Calculated properties

compound & space group & theory & remark & result \\
\hline
CoTi6N4 & Cmcm & r2SCAN meta-GGA & - & convex hull distance ΔE_hull 19 meV atom⁻¹; E_coh 6.27 eV per atom; electronic density of states at the Fermi level N(EF) 0.48 per eV per atom; Sommerfeld parameter γ from the bare DOS at EF 12.3 mJ/(mol K²); mass density 5.58 g/cm^3 \\
a-SnInAlOx (Sn:In:Al = 62:27:11) & - & r2SCAN+rVV10 & a learned potential made the glass & vibrational contribution to the entropy at 300 K 2.37 k_B per atom; E_ZPE 68.9 meV atom⁻¹ \\